First-principles data

Ba2HfMoO6 in P4/mmm / r2SCAN meta-GGA / magnetic moment: 0.00 μB/formula unit
BaCuIrO6 in C2 / r2SCAN meta-GGA / magnetic moment: 0.00 μB/formula unit
V3AsN in Cmcm / DFT (PBEsol) / magnetic moment: 0.00 μB/formula unit
CaEu2Pt2 in P-3m1 / DFT (PBE) / magnetic moment: 14.14 μB/formula unit
Mn2VTe5 in C2 / r²SCAN+rVV10 / magnetic moment: 11.00 μB/formula unit
Cd3MnTe4 in R3m / DFT (PBEsol) (remark: another spin order may be lower) / magnetic moment: 5.00 μB/formula unit
Gd2InGe2 in P4/mbm / r2SCAN meta-GGA / magnetic moment: 0.00 μB/formula unit
Pu2SOF2 in P-4m2 / HSE12s (remark: another spin order may be lower) / magnetic moment: 10.00 μB/formula unit
Nd6CO7 in P312 / r2SCAN meta-GGA (remark: 4f moments left out) / magnetic moment: 0.00 μB/formula unit
Sc3Bi in P63/mmc / r2SCAN meta-GGA / magnetic moment: 0.00 μB/formula unit
Ho3S4 in I-43d / r2SCAN meta-GGA (remark: 4f moments left out) / magnetic moment: 0.00 μB/formula unit
Ca2MnI6 in P-31m / HSE06 hybrid DFT (remark: another spin order may be lower) / magnetic moment: 5.00 μB/formula unit
VCo in Pm-3m / SCAN / magnetic moment: 1.97 μB/formula unit
CoAlSi in Pnma / r2SCAN meta-GGA / magnetic moment: 0.00 μB/formula unit
β-B2O3 / DFT (PBE) / magnetic moment: 0.00 μB/formula unit
PdTe3 in P2/m / r²SCAN+rVV10 / magnetic moment: 0.00 μB/formula unit
IrZn2Sb in P42nm / r²SCAN+rVV10 / magnetic moment: 0.00 μB/formula unit
Ba3Nb2VO9 in P-3m1 / PBE+U (remark: other calculations of this phase find no net moment) / magnetic moment: 3.0 μB/formula unit
Co2NiPt3 in P3m1 / DFT-LDA (remark: another spin order may be lower) / magnetic moment: 5.29 μB/formula unit
Ni13Ir3 in Amm2 / r2SCAN meta-GGA / magnetic moment: 12.10 μB/formula unit
PdPt2Ni4 in C2/m / DFT (PBEsol) (remark: another spin order may be lower) / magnetic moment: 3.53 μB/formula unit
Cu2CdSnO4 in P-3m1 / DFT (PBEsol) (remark: doubtful; another spin order may be lower) / magnetic moment: 0.58 μB/formula unit
Ca11La3Sm2O14 in P4mm / r²SCAN0 (remark: 4f moments left out) / magnetic moment: 0.39 μB/formula unit
Ni10CuZn7TlTe2 in I4mm / r2SCAN meta-GGA (remark: the magnetic order is undecided) / magnetic moment: 0.00 μB/formula unit